[r2SCAN+rVV10] Re(0001) [P6₃/mmc]/Sb₂Se₃(100) [Pnma]: shortest distance across = 2.48 Å, interface dipole = 0.372 eV
[r2SCAN+rVV10] P4/mmm TiAl(101) on C2/c Bi2Se3O10(110): shortest distance across = 1.75 Å, interface dipole = -0.50 eV
[r2SCAN+rVV10] Cr₅B₃(001) [I4/mcm]/Cu₃VSe₄(100) [P-43m]: shortest distance across = 2.45 Å, interface dipole = -0.542 eV
[r2SCAN+rVV10] Hf(0001) [P6₃/mmc]/ZnTiO₃(0001) [R-3]: shortest distance across = 2.12 Å, interface dipole = 1.21 eV
[r2SCAN+rVV10] Cu(111) [Fm-3m]/GaSe(0001) [P-6m2], lattice match 2: shortest distance across = 2.50 Å, interface dipole = 0.950 eV
[r2SCAN+rVV10] TiSi₂(021) [Cmcm]/Sb₂Se₃(101) [Pnma]: shortest distance across = 2.27 Å, interface dipole = 0.03 eV
[r2SCAN+rVV10] YPd₃(100) [Pm-3m]/NiO(100) [Fm-3m]: shortest distance across = 2.26 Å, interface dipole = -0.13 eV
[r2SCAN+rVV10] TiAlN₂(001) [P4/mmm] [rock salt (100)]/SrTiO₃(100) [Pm-3m]: shortest distance across = 1.91 Å, interface dipole = -2.34 eV